Calculated properties

crystal; symmetry; theory; result
La₄Co₇Ge₆; Im3̄m, #229; r²SCAN; "cell volume V 613.0 Å³; number of formula units Z 2"
Ti₂CuHg; P4mm, #99; r²SCAN; "cell volume V 394.3 Å³; number of formula units Z 6"
ThSe₂; P4/nmm, #129; PBEsol; "cell volume V 151.1 Å³; number of formula units Z 2"
Tl₃BaInI₆; I4mm, #107; r²SCAN; cell volume V (22 atoms) 912.8 Å³
BaAc₂Te₃S₃; Pmmn, #59; r2SCAN+rVV10; "cell volume V 536.0 Å³; number of formula units Z 2; volume per atom 29.78 Å³"
LaMn₂Sn₂; I4/mmm, #139; HSE06; "cell volume V 248.3 Å³; number of formula units Z 2"
Ni9AuPb2; P4/mmm; PBEsol; cell volume V (12 atoms) 153.6 Å³
Y₃AuO₆; P1̄, #2; r²SCAN; "cell volume V (Z = 1) 135.5 Å³; volume per atom 13.55 Å³"
Pt4TeSSe6; Pm; LDA; "cell volume V 242.1 Å³; number of atoms in the cell 12; volume per atom 20.17 Å³"
tetragonal CuZr₂; -; r²SCAN; "cell volume V 115.8 Å³; number of atoms in the cell 6"
Ag₅As; R32, #155; PBEsol; "cell volume V (hexagonal axes) 305.2 Å³; number of formula units Z 3"
RuTe2; Pa-3; PBE; "cell volume V 273.1 Å³; number of atoms in the cell 12; volume per atom 22.76 Å³"
YZn₃Co₂; Cmmm, #65; r2SCAN+rVV10; "cell volume V 181.7 Å³; number of atoms in the cell 12"
cubic BaTiO3; Pm-3m; PBE; "cell volume V 64.95 Å³; number of formula units Z 1; volume per atom 12.99 Å³"
CaAu₂GeSe₂S₂; C2, #5; r2SCAN+rVV10; "cell volume V (16 atoms) 392.2 Å³; volume per atom 24.51 Å³"
AuSn₃; Pm3̄m, #221; rSCAN; cell volume V (Z = 1) 97.81 Å³